First-principles data

Stillinger-Weber (force field) predicts that Cd2Hg3S8Zn3 (P3m1) has a cell volume V (16 atoms) of 366.5 Å³.